formula & symmetry & method & photocurrent density at saturation [A/cm²] \\
\hline
skutterudite Sn3Ir2S3 & R-3 & a photodiode's simulation (drift-diffusion, with HSE06's gap and AMSET on r²SCAN's bands) & 4351.9 \\